Computed values

alpha-Ti by GGA-PBEsol (remark: without LO-TO splitting) -> highest-frequency Γ mode without LO–TO splitting 193 1/cm